Calculated properties

We ran rev-vdW-DF2 on LaThTeBr5 in Pm and found that its unit-cell volume is 249.4 Å³, its number of formula units Z is 1 and its volume per atom is 31.17 Å³. When MnFeAl2 in Fm-3m is calculated with PET-OMat-S (machine-learned potential), the unit-cell volume is 196.7 Å³ and the number of atoms in the cell is 16. When PbCu2O2 in C2/c is calculated with rev-vdW-DF2, the unit-cell volume (20 atoms) is 305.0 Å³. We ran r2SCAN+rVV10 on Ti2ZrMoSe8 in C2/m and found that its unit-cell volume (Z = 2) is 546.7 Å³. We ran MACE-MPA-0 (machine-learned potential) on PbSi3C2Ge2 in P3m1 and found that its unit-cell volume is 133.3 Å³ and its number of atoms in the cell is 8. When cotunnite-type calcium hydride is calculated with DFT-PBE, the unit-cell volume (12 atoms) is 142.8 Å³. When Ga4As3Sb in Cm is calculated with DFT-r2SCAN, the unit-cell volume is 774.8 Å³ and the number of formula units Z is 4. When MgGa2Te3Se in P1 is calculated with MS1, the unit-cell volume is 218.7 Å³, the number of formula units Z is 1 and the volume per atom is 31.25 Å³. When VPtGa in I4mm is calculated with PET-OMat-S (machine-learned potential), the unit-cell volume (6 atoms) is 87.23 Å³. When Rb2NaNbO4 in I-42m is calculated with sX-LDA, the unit-cell volume (16 atoms) is 312.0 Å³. We ran DFT-r2SCAN on Li4Ge in I4/m and found that its unit-cell volume is 156.6 Å³ and its number of formula units Z is 2. We ran DFT-PBEsol on TiNb2Sb in Ama2 and found that its unit-cell volume is 282.6 Å³, its number of formula units Z is 4 and its volume per atom is 17.67 Å³. When titanium phosphide in P-6m2 is calculated with DFT-PBEsol, the unit-cell volume is 30.58 Å³, the number of formula units Z is 1 and the volume per atom is 15.29 Å³. When Mn2TiN3 in P4/mmm is calculated with DFT-r2SCAN, the unit-cell volume is 112.4 Å³, the number of atoms in the cell is 12 and the volume per atom is 9.370 Å³. We ran SCAN+rVV10 on Sr2TeBr2 in R-3m and found that its unit-cell volume (hexagonal axes, Z = 3) is 553.6 Å³. We ran DFT-PBEsol on Ni3Cu3Sn2 in P-6m2 and found that its unit-cell volume is 104.5 Å³ and its number of formula units Z is 1. When TaW2Ag in Fm-3m is calculated with DFT-r2SCAN, the unit-cell volume is 267.3 Å³ and the number of formula units Z is 4. We ran DFT-PBEsol on ErAuSn in P63mc and found that its unit-cell volume (6 atoms) is 137.2 Å³. When KCoO2 in P4/nmm is calculated with DFT-r2SCAN, the unit-cell volume (8 atoms) is 113.4 Å³ and the volume per atom is 14.17 Å³. We ran DFT (LDA) on PbSnSeTe in P2_1/m and found that its unit-cell volume is 229.4 Å³, its number of formula units Z is 2 and its volume per atom is 28.68 Å³. When Sr2ZrSnO6 in Amm2 is calculated with DFT-PBEsol, the unit-cell volume (Z = 2) is 275.2 Å³ and the volume per atom is 13.76 Å³. We ran DFT-PBEsol on CoCu2 in P-3m1 and found that its unit-cell volume is 32.98 Å³ and its number of atoms in the cell is 3. When Y2MnRu3Si4 in C222 is calculated with HISS (remark: doubtful), the unit-cell volume (Z = 2) is 329.7 Å³ and the volume per atom is 16.48 Å³. When B20 cobalt monosilicide in P2_13 is calculated with DFT (LDA), the unit-cell volume is 82.77 Å³ and the number of formula units Z is 4. When Ba3Zn2Al4 in P-6m2 is calculated with DFT-r2SCAN, the unit-cell volume is 551.5 Å³ and the number of formula units Z is 2. When BaCaSn2Sb4 in P21/m is calculated with DFT-r2SCAN, the unit-cell volume is 546.7 Å³ and the number of atoms in the cell is 16. When BaAgC2 in P4/mmm is calculated with PBEsol+D3(BJ), the unit-cell volume is 71.54 Å³, the number of formula units Z is 1 and the volume per atom is 17.88 Å³. We ran TPSSh on copper selenophosphate in I-42m and found that its unit-cell volume (Z = 2) is 331.1 Å³. We ran r2SCAN+D4 on rock-salt lutetium monoselenide and found that its unit-cell volume (Z = 4) is 173.5 Å³. When In2NI in R3m is calculated with PET-OMAD-S+D3(BJ) (machine-learned potential), the unit-cell volume (hexagonal axes) is 288.6 Å³, the number of atoms in the cell is 12 and the volume per atom is 24.05 Å³. When Cu4ZrS4 in I-42m is calculated with OFR2, the unit-cell volume is 323.9 Å³ and the number of atoms in the cell is 18. We ran MACE-MPA-0+D3(BJ) (machine-learned potential) on ScAl2Ga2N5 in I-4m2 and found that its unit-cell volume is 231.6 Å³ and its number of atoms in the cell is 20.